Computed values

1. ScTeH (P-6m2): PBE0 calculated direct gap E$_g$,dir 1.826 eV, Hill-averaged shear modulus G$_H$ 59.93 GPa, Young's modulus (Voigt–Reuss–Hill average) 145.0 GPa, elastic stiffness c11 151.8 GPa, elastic stiffness c12 49.00 GPa, elastic stiffness c13 44.87 GPa
2. CdRb$_2$GeO$_4$ (I-4): DD-RSH-CAM calculated direct gap E$_g$,dir 5.836 eV